[r2SCAN and HSE06] Eu7Cl2F12 [P-6]: largest longitudinal e = 0.26 C/m², largest longitudinal d = 4.2 pC/N, largest shear d = 8.4 pC/N, size of hydrostatic d = 0.0 pC/N, largest longitudinal g = 49.1 mV m/N, largest thickness coupling k2 = 0.7 %